Simulation summary

* ZrS2IBr (P-1): r2SCAN+rVV10 electron mass (at 14° from [1−1−1]) 2.1 m_e, electron mass (at 18° from [1−11]) 3.2 m_e, electron mass (at 9° from [11−1]) 13 m_e